MnSrGeO₅ (C2/c)
functional: r²SCAN+U
unit cell volume: 386.6 Å³
number of formula units Z: 4